Computed values

r2SCAN+U gives KSr₂UO₅ in Immm, orthorhombic an abs(CQ) for Sr of 49.2 MHz and a highest NQR transition frequency for Sr of 8.06 MHz.

HSE06 predicts that Zr(Hf)-Oᵢ in o-HfO₂ in Pca2₁, orthorhombic (remark: the host may rearrange around Zr_Hf–O_i(+2); shallow levels aren't counted) has a maximum stable defect charge q of 2 e.

r2SCAN+rVV10 gives the hexagonal YCu₅ (0001)/hexagonal tungsten carbide (112̄0) interface an interfacial work of separation of 3.79 J/m2, a shortest interatomic distance across the interface of 2.18 Å and a Φ(YCu₅) − Φ(WC) of -0.698 eV.

r2SCAN+rVV10 gives Ag₂MgI₄ in I4̄, tetragonal a magnetic moment of 0.00 μB/atom.